Within r²SCAN with spin–orbit coupling, Li₃N (lithium nitride) in P6/mmm is found to have an a-axis Seebeck coefficient αa (undoped, T = 900 K) of -401 uV/K and an undoped thermopower at 900 K with ∇T along c of -889 uV/K. C₁₅H₁₁IO₄ in P1̄ was studied in r²SCAN+rVV10, where its electron effective mass at 8° from [11̄0] equals 7.8 mₑ, its electron effective mass at 10° from [111̄] equals 12 mₑ and its electron effective mass at 8° from [111] equals 21 mₑ. Within HSE06 with spin–orbit coupling, p-type transport in TiCa₂O₄ in Pnma is found to have a thermopower at 300 K for a doping level of 1e+18 cm⁻³ of 688 uV/K, a thermopower at 300 K for a doping level of 1e+19 cm⁻³ of 489 uV/K, a thermopower at 300 K for a doping level of 1e+20 cm⁻³ of 291 uV/K and a thermopower at 300 K for a doping level of 1e+21 cm⁻³ of 100 uV/K. Zn₈Ca in I4/mmm was studied in r²SCAN, where its mean net atomic charge of Ca from Bader analysis equals 1.26 e and its mean net atomic charge of Zn from Bader analysis equals -0.16 e. Cd2Ni3Si in R-3m was studied in PET-OMat-S (machine-learned potential) (remark: without LO-TO splitting), where its highest Γ-point phonon frequency equals 373 cm^-1. NiCoLaSi₂ in I4̄m2 was studied in r²SCAN, where its Bader volume averaged over La sites equals 19.9 Å³, its Bader volume averaged over Co sites equals 14.0 Å³, its Bader volume averaged over Ni sites equals 14.2 Å³ and its Bader volume averaged over Si sites equals 16.7 Å³. orthorhombic MgB₁₂C₂ (at a temperature of 300 K) was studied in r²SCAN, where its a-axis lattice thermal conductivity of a single 100 nm grain equals 21 W/mK, its κL along b in a single 100 nm grain equals 12 W/mK and its lattice thermal conductivity along the c axis within a single 100 nm grain equals 21 W/mK. TiMnRhIr in F-43m was studied in r²SCAN with spin–orbit coupling, where its Mn orbital moment for magnetization along the a axis equals 0.021 Bohr magnetons, its Rh orbital moment for magnetization along the a axis equals 0.021 Bohr magnetons and its Ir orbital moment for magnetization along the a axis equals 0.023 Bohr magnetons. Within r²SCAN, Sc3RuIn3Si2 in P-62m is found to have an interband imaginary permittivity ε″ at 0.5 eV of 12, an interband imaginary permittivity ε″ at 0.75 eV of 20, an interband imaginary permittivity ε″ at 1 eV of 30, an interband imaginary permittivity ε″ at 1.25 eV of 19, an interband imaginary permittivity ε″ at 1.5 eV of 20 and an interband imaginary permittivity ε″ at 2 eV of 17. Within N12-SX, a HgCd₂SeTe₂(010) slab in Cm (thickness t = 6.8 Å) is found to have a calculated minimum direct energy gap of 1.917 eV. Within r²SCAN, VFe2Zn in P4/mmm is found to have a minimum V–Fe interatomic distance of 2.51 Å and a minimum Fe–Zn interatomic distance of 2.56 Å. Within GGA-PBEsol, ZnIr₇ in Fm3̄m is found to have an arithmetic mean of the Voigt and Reuss shear moduli of 181.7 GPa, a VRH-averaged elastic modulus E of 464.4 GPa, a single-crystal elastic constant C11 of 510.4 GPa, a single-crystal elastic constant C12 of 267.3 GPa, a single-crystal elastic constant C44 of 237.9 GPa and a Poisson's ratio (Voigt–Reuss–Hill average) of 0.278.